Calculated properties

- 3C-silicon carbide: HSEsol magnetic moment 0.00 μB per formula unit
- B2 rubidium bromide: r2SCAN+rVV10 magnetic moment 0.00 μB/formula unit
- vanadyl selenite (#14): r2SCAN+U (remark: the magnetic order is undecided) total magnetic moment 1.00 μB/formula unit
- Ru2SrGe2 (#139): r2SCAN magnetic moment 0.00 μB per formula unit
- PtRb2I5 (#123): r2SCAN+rVV10 total spin moment 0.00 μB per formula unit
- Au4Ba3Ge4 (#71): r2SCAN magnetic moment per formula unit 0.00 μB
- TiTe2 (R-3m): r2SCAN+rVV10 total spin moment 0.00 μB per formula unit
- KHf7NbC2N8 (Pm): r2SCAN magnetic moment 0.00 μB per formula unit